First-principles data

1. rock-salt CaO: AFQMC on cohesion (against r2SCAN) auxiliary-field quantum Monte Carlo correction to the cohesive energy -0.16 eV per atom
2. orthorhombic Sr<sub>3</sub>SnS<sub>4</sub> (strontium tin sulfide) in Cmmm: AFQMC on cohesion (against r2SCAN+rVV10) auxiliary-field quantum Monte Carlo correction to the cohesive energy -0.12 eV per atom
3. tetragonal LiBeAsO<sub>4</sub> in I-4: AFQMC on cohesion (against r2SCAN) auxiliary-field quantum Monte Carlo correction to the cohesive energy 0.02 eV per atom
4. BaPbO2 in C2/c: AFQMC on cohesion (against r2SCAN) auxiliary-field quantum Monte Carlo correction to the cohesive energy 0.05 eV per atom